Within DFT-r2SCAN, MgZr<sub>2</sub>N<sub>3</sub> in Pnma is found to have a volume of the unit cell of 277.7 Å³ and a number of atoms in the cell of 24. K2PdSe2 in Immm was studied in r2SCAN+rVV10, where its unit cell volume (Z = 2) equals 264.5 Å³ and its volume per atom equals 26.45 Å³. CuFeF6 in P-31c was studied in r2SCAN+U, where its unit cell volume equals 181.3 Å³ and its number of formula units Z equals 2. La2CuTiO6 in P2/c was studied in DFT-HSE06, where its cell volume (Z = 2) equals 263.4 Å³.